First-principles data

[r2SCAN+rVV10] Ba4PtHg3 [Im-3m]: volume of the conventional unit cell = 522.4 Å³, number of formula units Z = 2, volume per atom = 32.65 Å³
[PBE+D3] SiS2-type BeCl2: unit cell volume = 276.0 Å³, number of atoms in the cell = 12, volume per atom = 23.00 Å³
[r2SCAN+D3(BJ)] C2H8AtN [C2/m]: conventional cell volume (Z = 4) = 562.6 Å³
[r2SCAN] PtWN2 [P-6m2]: volume of the unit cell = 46.56 Å³, number of atoms in the cell = 4
[r2SCAN] AlN: volume of the unit cell = 41.52 Å³, number of atoms in the cell = 4, volume per atom = 10.38 Å³
[r2SCAN] Tb3NiGe2 [Pnma]: cell volume (24 atoms) = 537.4 Å³
[GFN1-xTB (tight binding)] Nb6Mo [R-3]: unit cell volume (hexagonal axes) = 390.1 Å³, number of formula units Z = 3
[r2SCANh] GeSiO4 [P-42_1m]: unit cell volume = 368.6 Å³, number of formula units Z = 4